Computed values

With DD-RSH-CAM, we obtain for Bi vacancy in CaMg2Bi2 [P-3m1] a donor level (0/1+) above E_v of 0.83 eV, a donor level (0/1+) below E_c of 0.37 eV, an acceptor level (1-/0) above E_v of 1.03 eV and an acceptor level (1-/0) below E_c of 0.17 eV. Calculations on Ti2Re2S7Te [Pm] with vdW-DF3-opt1 (remark: doubtful: it includes the strain energy of another functional's geometry) yield a formation enthalpy of -1.0 eV atom⁻¹. With r²SCAN+rVV10 with HSE06 band edges, we obtain for Eu on the Cd site in stannite Cu2CdSiTe4 (in the growth that favours it most) a ΔE_f(q = +1) with the Fermi energy at the VBM of 1.37 eV, a ΔE_f(q = 0) with the Fermi energy at the VBM of 1.26 eV and a ΔE_f(q = -1) with the Fermi energy at the VBM of 2.90 eV. With r²SCAN+rVV10 with HSE06 band edges, we obtain for In on the Cd site in Cd4Te3S [Pmm2] (site 1a at 0 0 0, in the growth that favours it most) a midgap formation energy of -0.18 eV. With r²SCAN, we obtain for Ba3Zn3AsP2H3 [R3] a minimum optical phonon frequency ω_min at the Γ point (imaginary modes negative) of 72.20 1/cm, a mean electronic dielectric constant ε_∞ of 8.944 and a long-wavelength index of refraction (isotropic average) of 2.991. Calculations on TbCd2 [P6/mmm] with r²SCAN yield a total magnetization excluding 4f moments of 0.19 μB per formula unit, a magnetization μ₀M without 4f moments of 0.031 T and a percentage spin polarisation at E_F without 4f moments of 16. With r²SCAN, we obtain for Y4NiGa12 [Im-3m] a 4d-projected local density of states at the Fermi level per eV per yttrium atom of 0.20, a 3d-projected local density of states at the Fermi level per eV per nickel atom of 0.16, a 4s-projected local density of states at the Fermi level per eV per gallium atom of 0.049 and a 4p-projected local density of states at the Fermi level per eV per gallium atom of 0.10. Calculations on KTlGeSeS2 [P-1] with r²SCAN+rVV10 yield a per-atom electron population of the occupied K(3p) states of 6.0, an occupied K 3p band center relative to the valence band maximum of -13.31 eV, a per-atom electron population of the occupied Tl(6s) states of 1.9, an occupied Tl 6s band center relative to the valence band maximum of -4.02 eV, a per-atom electron population of the occupied Tl(6p) states of 1.0 and a per-atom electron population of the occupied Ge(4s) states of 1.2. Calculations on P4/nmm ZrS(001) on Fm-3m Fe3Al(100) with r²SCAN+rVV10 yield an ideal work of separation (W_sep) of 1.93 J m⁻², a shortest distance across the interface of 2.23 Å and a work function difference (film minus the substrate) of -0.71 eV. With r²SCAN, we obtain for Rb2Na4P6O18·6H2O [P-1] an elastic stiffness constant C45 of -1.6 GPa, an elastic stiffness constant C46 of -0.8 GPa and an elastic stiffness constant C56 of -0.2 GPa. With BEEF-vdW, we obtain for SrCaAu2Sn2 [P-3m1] a density of electronic states g(E) within roughly 0.2 eV on either side of the Fermi level of 0.366 states/eV per atom. Calculations on silica(001) (I-42d) on a boron arsenide (110) (F-43m) substrate with r²SCAN+rVV10 yield a shortest distance across the interface of 1.43 Å and an interfacial dipole energy of -0.143 eV.